Formula, Space group, Functional, Theoretical E_g [eV], experiment
Ti2InSb3, P-4m2, r2SCAN, 0.00, -
ilmenite-type LiNbO3, R-3, PBEsol, 3.97, "LiNbO3 (trigonal, R3c): band gap 4.2 eV (single crystal)"